formula & theory & remark & result \\
\hline
amorphous Sn18.5In13.5Si3.6O64.4 & r²SCAN+rVV10 & a learned potential made the glass & harmonic specific heat at 500 K 0.453 J/(g K); harmonic specific heat at 600 K 0.469 J/(g K) \\
amorphous silicon-selenium (37 at.% Si and 63 at.% Se) & r²SCAN+rVV10 & a learned potential made the glass & harmonic specific heat at 100 K 0.227 J/(g K); harmonic specific heat at 150 K 0.286 J/(g K); harmonic specific heat at 200 K 0.325 J/(g K); harmonic specific heat at 250 K 0.350 J/(g K); harmonic specific heat at 300 K 0.366 J/(g K); harmonic specific heat at 400 K 0.385 J/(g K) \\
amorphous SiC1.222 (2.660 g/cm3) & r²SCAN+rVV10 & a learned potential made the glass; the glass is under strong stress & harmonic specific heat at 500 K 1.04 J/(g K); harmonic specific heat at 600 K 1.11 J/(g K) \\
amorphous Sn71In20Ga9 oxide & r²SCAN+rVV10 & a learned potential made the glass & harmonic specific heat at 500 K 0.444 J/(g K); harmonic specific heat at 600 K 0.459 J/(g K) \\
amorphous gallium-germanium-silicon-selenium (28 at.% Ga, 8 at.% Ge, 20 at.% Si and 44 at.% Se) & r²SCAN+rVV10 & a learned potential made the glass & harmonic specific heat at 100 K 0.228 J/(g K); harmonic specific heat at 150 K 0.286 J/(g K); harmonic specific heat at 200 K 0.318 J/(g K); harmonic specific heat at 250 K 0.337 J/(g K); harmonic specific heat at 300 K 0.348 J/(g K); harmonic specific heat at 400 K 0.361 J/(g K) \\
amorphous Al64Si36 oxide & r²SCAN+rVV10 & a learned potential made the glass & harmonic specific heat at 500 K 0.998 J/(g K); harmonic specific heat at 600 K 1.06 J/(g K) \\
amorphous ZTO (Zn:Sn = 67:33) & r²SCAN+rVV10 & a learned potential made the glass & harmonic specific heat at 500 K 0.506 J/(g K); harmonic specific heat at 600 K 0.521 J/(g K) \\
amorphous Zn31Zr9.7In3.5O55.8 & r²SCAN+rVV10 & a learned potential made the glass & harmonic specific heat at 500 K 0.541 J/(g K); harmonic specific heat at 600 K 0.555 J/(g K) \\
amorphous Ta20.9Al4.9Zr4.9O69.3 & r²SCAN+rVV10 & a learned potential made the glass & harmonic specific heat at 100 K 0.136 J/(g K); harmonic specific heat at 150 K 0.204 J/(g K); harmonic specific heat at 200 K 0.258 J/(g K); harmonic specific heat at 250 K 0.300 J/(g K); harmonic specific heat at 300 K 0.332 J/(g K); harmonic specific heat at 400 K 0.374 J/(g K) \\
amorphous Zn2SnO4 & r²SCAN+rVV10 & a learned potential made the glass & harmonic specific heat at 500 K 0.506 J/(g K); harmonic specific heat at 600 K 0.520 J/(g K) \\
amorphous Si0.299B0.377N0.325:H (23 at.% H, 1.845 g/cm3) & r²SCAN+rVV10 & a learned potential made the glass & harmonic specific heat at 500 K 1.28 J/(g K); harmonic specific heat at 600 K 1.39 J/(g K) \\
amorphous arsenic-selenium-sulfur (22 at.% As, 49 at.% Se and 29 at.% S) & r²SCAN+rVV10 & a learned potential made the glass & harmonic specific heat at 500 K 0.376 J/(g K); harmonic specific heat at 600 K 0.379 J/(g K) \\
amorphous Sb17Sn5Se78 & r²SCAN+rVV10 & a learned potential made the glass & harmonic specific heat at 100 K 0.212 J/(g K); harmonic specific heat at 150 K 0.245 J/(g K); harmonic specific heat at 200 K 0.260 J/(g K); harmonic specific heat at 250 K 0.267 J/(g K); harmonic specific heat at 300 K 0.272 J/(g K); harmonic specific heat at 400 K 0.276 J/(g K) \\